Computed values

Calculations on Co₂Cu₃Ni₂ (space group Imm2, orthorhombic) (uniaxial [001] strain of -0.5%) with PBEsol+DMFT yield a largest paramagnetic-state d-shell local moment at long times of 1.311 μ_B, a largest equal-time local magnetic moment of any d shell of 1.722 μ_B and a quasiparticle mass enhancement factor m*/mb of 3.443.
Calculations on CoO₂Pd delafossite (-1.6% biaxial strain parallel to (10-10)) with PBEsol+DMFT yield a largest paramagnetic-state d-shell local moment at long times of 0.083 μ_B, a largest equal-time local magnetic moment of any d shell of 1.028 μ_B and a quasiparticle mass enhancement factor m*/mb of 1.216.
With PBEsol+DMFT, we obtain for a thin (110)-oriented layer of CuHfPd (thickness ≈ 7 Å, Mn substituted for the outermost Cu) a largest paramagnetic-state d-shell local moment at long times of 3.400 μ_B and a largest equal-time local magnetic moment of any d shell of 3.564 μ_B.
Calculations on AuNNiSr₂ (space group P4/mmm, tetragonal) with PBEsol+DMFT yield a largest paramagnetic-state d-shell local moment at long times of 0.030 μ_B and a largest equal-time local magnetic moment of any d shell of 0.714 μ_B.
With PBEsol+DMFT, we obtain for double perovskite barium iron molybdenum oxide (-0.8% biaxial strain parallel to (110)) a largest paramagnetic-state d-shell local moment at long times of 4.735 μ_B and a largest equal-time local magnetic moment of any d shell of 4.761 μ_B.
With PBEsol+DMFT, we obtain for Ni5Al2In (space group Cmmm) a largest paramagnetic-state d-shell local moment at long times of 0.074 μ_B, a largest equal-time local magnetic moment of any d shell of 0.992 μ_B and a quasiparticle mass enhancement factor m*/mb of 1.333.
With PBEsol+DMFT, we obtain for MnNiO₈Sb₂ (space group Cmmm, orthorhombic) a largest paramagnetic-state d-shell local moment at long times of 2.983 μ_B and a largest equal-time local magnetic moment of any d shell of 3.148 μ_B.
Calculations on Ru₅V (space group Cmmm, orthorhombic) with PBEsol+DMFT yield a largest paramagnetic-state d-shell local moment at long times of 0.180 μ_B, a largest equal-time local magnetic moment of any d shell of 1.831 μ_B and a quasiparticle mass enhancement factor m*/mb of 1.224.
With PBEsol+DMFT, we obtain for Heusler Co₂GaMn (space group Fm-3m, cubic) (+1.6% uniaxial deformation along [110], cell otherwise fixed) a largest paramagnetic-state d-shell local moment at long times of 3.318 μ_B and a largest equal-time local magnetic moment of any d shell of 3.524 μ_B.
Calculations on In₃Mn₂Ni (space group P4/mmm, tetragonal) with PBEsol+DMFT yield a largest paramagnetic-state d-shell local moment at long times of 3.211 μ_B and a largest equal-time local magnetic moment of any d shell of 3.419 μ_B.
Calculations on FeNi2Co9N3 (space group P-3m1) with PBEsol+DMFT yield a largest paramagnetic-state d-shell local moment at long times of 2.891 μ_B and a largest equal-time local magnetic moment of any d shell of 3.013 μ_B.
With PBEsol+DMFT, we obtain for Hf₂NTi₂ (space group Cmmm, orthorhombic) a largest paramagnetic-state d-shell local moment at long times of 0.162 μ_B, a largest equal-time local magnetic moment of any d shell of 1.605 μ_B and a quasiparticle mass enhancement factor m*/mb of 1.178.
With PBEsol+DMFT, we obtain for FeGe₂HfMn (space group I-4m2, tetragonal) a largest paramagnetic-state d-shell local moment at long times of 2.470 μ_B and a largest equal-time local magnetic moment of any d shell of 2.877 μ_B.
With PBEsol+DMFT, we obtain for CoNi2Ga (space group P4/mmm) a largest paramagnetic-state d-shell local moment at long times of 0.872 μ_B, a largest equal-time local magnetic moment of any d shell of 1.569 μ_B and a quasiparticle mass enhancement factor m*/mb of 2.224.
Calculations on Pd₃Si₄ (space group C2/m, monoclinic) (+1% biaxial strain parallel to (100)) with PBEsol+DMFT yield a largest paramagnetic-state d-shell local moment at long times of 0.017 μ_B, a largest equal-time local magnetic moment of any d shell of 0.765 μ_B and a quasiparticle mass enhancement factor m*/mb of 1.007.
With PBEsol+DMFT, we obtain for CrPdPtRh (space group P4mm, tetragonal) (-1.5% biaxial strain parallel to (100)) a largest paramagnetic-state d-shell local moment at long times of 1.139 μ_B, a largest equal-time local magnetic moment of any d shell of 2.406 μ_B and a quasiparticle mass enhancement factor m*/mb of 1.642.